1. Nb2CSi (Pmm2, #25): rMS-RPBEl unit cell volume (Z = 1) 57.82 Å³
2. RuPdGeSi (P21): GGA-PBEsol cell volume V (Z = 2) 110.3 Å³
3. CdPbO3 (R32): GGA-PBE cell volume V (hexagonal axes) 445.3 Å³, number of formula units Z 6, volume per atom 14.84 Å³
4. rock-salt potassium chloride (Fm-3m, #225): GGA-PBEsol cell volume (8 atoms) 241.1 Å³
5. Fe2Pd5Pt2 (C2/m, #12): r²SCAN unit cell volume 261.9 Å³, number of atoms in the cell 18, volume per atom 14.55 Å³
6. ε-titanium dihydride (I4/mmm, #139): r²SCAN cell volume (6 atoms) 42.60 Å³
7. SrPdPtH3 (I4mm, #107): GGA-PBEsol unit cell volume 139.4 Å³, number of formula units Z 2
8. Zr2CoNi (P21/m, #11): HSE cell volume (Z = 2) 128.5 Å³
9. Cd2AsBr (I-42d): r2SCAN-L conventional cell volume 505.9 Å³, number of atoms in the cell 16
10. Ca3Cu2Zn2P4 (P-3m1, #164): r2SCAN+rVV10 cell volume 202.4 Å³, number of formula units Z 1, volume per atom 18.40 Å³
11. magnesium sulphide (I-43m, #217): GGA-PBEsol volume of the conventional unit cell (16 atoms) 454.6 Å³, volume per atom 28.41 Å³
12. chromium(III) oxychloride (Pmmn, #59): vdW-DF2 unit cell volume (Z = 2) 102.0 Å³
13. BaYPd2Ga2 (P-3m1, #164): PET-MAD-S 1.6 (machine-learned potential) conventional cell volume (6 atoms) 140.2 Å³, volume per atom 23.37 Å³
14. Hf3Tl2C2 (C2/m): r²SCAN unit cell volume (14 atoms) 244.6 Å³
15. LaPt4Ga (Cmmm, #65): r²SCAN unit-cell volume (12 atoms) 220.6 Å³
16. 4H-tin(IV) sulfide: LDA cell volume 131.2 Å³, number of formula units Z 2